Within DFT-r2SCAN, monoclinic Sc6Sb5Se (space group C2/m) is found to have a total magnetic moment per atom of 0.00 Bohr magnetons per atom. orthorhombic zirconium manganese germanide (ZrMn6Ge6) (space group Immm) was studied in DFT-r2SCAN, where its total magnetic moment per atom equals 1.05 Bohr magnetons per atom. Within r2SCAN+U, monoclinic zinc tantalum molybdenum oxide (Zn2TaMoO6) (space group P21/m) is found to have a total magnetic moment per atom of 0.00 Bohr magnetons per atom. tetragonal intermetallic MnVRh2 (space group P4/mmm) (m/n superlattice, m = 1, n = 1) was studied in DFT-PBEsol (remark: not the ground state), where its total magnetic moment per atom equals 0.83 Bohr magnetons per atom. Mn4Pt2CuAg (space group C222) was studied in HISS (remark: doubtful: the result may have an error that comes from the set-up or the analysis), where its total magnetic moment per atom equals 0.03 Bohr magnetons per atom. orthorhombic intermetallic Ru2Co2Ni3 (space group Cmmm) was studied in DFT-HSE06, where its total magnetic moment per atom equals 1.46 Bohr magnetons per atom. orthorhombic magnesium cobalt aluminum oxide (Mg14CoAlO16) (space group Pmmm) was studied in r2SCAN+U, where its total magnetic moment per atom equals 0.00 Bohr magnetons per atom. tetragonal neodymium ruthenium silicide (NdRuSi3) (space group I4mm) was studied in r2SCAN+rVV10 (remark: 4f moments left out), where its total magnetic moment per atom equals 0.00 Bohr magnetons per atom. Within r2SCAN+rVV10, orthorhombic NdP3O9 (neodymium metaphosphate) (space group C2221) (remark: 4f moments left out) is found to have a total magnetic moment per atom of 0.00 Bohr magnetons per atom. cubic intermetallic Ce6PuCoSn2 (space group Fm-3m) was studied in DFT-r2SCAN, where its total magnetic moment per atom equals 0.00 Bohr magnetons per atom. β-brass (ZnCu) was studied in DFT-r2SCAN, where its total magnetic moment per atom equals 0.00 Bohr magnetons per atom. Within DFT-r2SCAN, tetragonal intermetallic TiVCu4Zn2 (space group P4/mmm) is found to have a total magnetic moment per atom of 0.00 Bohr magnetons per atom. Within r2SCAN+rVV10, K2Cu3Se3 (space group P63/mcm) is found to have a total magnetic moment per atom of 0.00 Bohr magnetons per atom. Within DFT-PBEsol, K3MoSe4 (space group I-43m) is found to have a total magnetic moment per atom of 0.10 Bohr magnetons per atom. Within r2SCANh, tetragonal spinel LiZnNbO4 (space group P4322) is found to have a total magnetic moment per atom of 0.00 Bohr magnetons per atom. Within r2SCAN+rVV10, rhombohedral niobium nitride (Nb3N2) (space group R-3c) is found to have a total magnetic moment per atom of 0.00 Bohr magnetons per atom. Within r2SCAN+U+rVV10, triclinic copper iron chloride (CuFeCl5) (space group P-1) is found to have a total magnetic moment per atom of 0.00 Bohr magnetons per atom. cubic manganese rhodium cobalt silicide (MnRhCoSi) (space group F-43m) (-3% (001) biaxial strain) was studied in HSE12, where its total magnetic moment per atom equals 1.27 Bohr magnetons per atom. trigonal Ce2O3 (cerium sesquioxide) (space group P-3m1) was studied in OFR2, where its total magnetic moment per atom equals 0.40 Bohr magnetons per atom. hexagonal intermetallic TiCr (space group P63/mmc) was studied in DFT-r2SCAN, where its total magnetic moment per atom equals 0.00 Bohr magnetons per atom. The (110) surface of Rh8Co (space group I4/mmm) (11.3 Å film) was studied in DFT-HSE06 (remark: not the ground state), where its total magnetic moment per atom equals 1.47 Bohr magnetons per atom. cubic erbium iron fluoride (ErFeF6) (space group Fm-3m) was studied in DFT-r2SCAN (remark: 4f moments left out; the magnetic order is undecided), where its total magnetic moment per atom equals 0.62 Bohr magnetons per atom. rhombohedral ScMg2SbO6 (space group R3) was studied in DFT-HSE06, where its total magnetic moment per atom equals 0.00 Bohr magnetons per atom. Within r2SCAN+U+rVV10, monoclinic potassium silver manganese bromide (KAgMnBr5) (space group C2/c) is found to have a total magnetic moment per atom of 0.00 Bohr magnetons per atom.